Calculations on tetragonal LaNiGeN [P4/nmm] with PBEsol+DMFT yield a linear specific heat coefficient γ of 5.076 mJ/(mol K²).
With r2SCAN+rVV10, we obtain for monoclinic RbAuBr4 [P2_1/c] a Cv (T = 50 K) of 85.8 J/(mol K), a Cv (T = 100 K) of 121.2 J/(mol K), a Cv (T = 200 K) of 140.4 J/(mol K), a Cv (T = 298 K) of 145.2 J/(mol K), a Cv (T = 600 K) of 148.8 J/(mol K) and a Cv (T = 1000 K) of 149.4 J/(mol K).
With r2SCAN+U, we obtain for triclinic AgCrF6 [P-1] a S_vib at 50 K of 21.6 J/(mol K), a S_vib at 100 K of 61.6 J/(mol K), a S_vib at 200 K of 136.8 J/(mol K), a S_vib at 298 K of 197.6 J/(mol K), a S_vib at 600 K of 322.4 J/(mol K) and a S_vib at 1000 K of 420.8 J/(mol K).
Calculations on monoclinic La4IrSi [P2_1/m] with r2SCAN yield an E_above_hull of 80 meV atom⁻¹, an atomization energy per atom of 5.18 eV/atom, an electronic density of states at the Fermi level N(E_F) of 0.94 per eV per atom, a γ_band of 13.32 mJ/(mol K²), a D_calc of 7.05 g/cc and an energy of formation including the spin-orbit interaction of -0.586 eV/atom.
With r2SCAN+rVV10, we obtain for monoclinic SbF5 [C2/c] a S_vib at 50 K of 18.0 J/(mol K), a S_vib at 100 K of 49.8 J/(mol K), a S_vib at 200 K of 106.8 J/(mol K), a S_vib at 298 K of 150.6 J/(mol K), a S_vib at 600 K of 242.4 J/(mol K) and a S_vib at 1000 K of 316.2 J/(mol K).
With r2SCAN, we obtain for monoclinic Pd3In2Sb2 [P2_1/c] an E_above_hull of 78 meV atom⁻¹, an atomization energy per atom of 3.57 eV/atom, an electronic density of states at the Fermi level N(E_F) of 0.31 per eV per atom, a γ_band of 5.18 mJ/(mol K²), a D_calc of 8.56 g/cc and an energy of formation including the spin-orbit interaction of -0.401 eV/atom.
Calculations on Mg2Ge3O8 [C2/m] with r2SCAN yield a Cv (T = 50 K) of 16 J/(mol K), a Cv (T = 100 K) of 64 J/(mol K), a Cv (T = 200 K) of 164 J/(mol K), a Cv (T = 298 K) of 228 J/(mol K), a Cv (T = 600 K) of 294 J/(mol K) and a Cv (T = 1000 K) of 312 J/(mol K).
With PBEsol+DMFT, we obtain for tetragonal Ti4CoAg3 [P4/mmm] a linear specific heat coefficient γ of 43.968 mJ/(mol K²).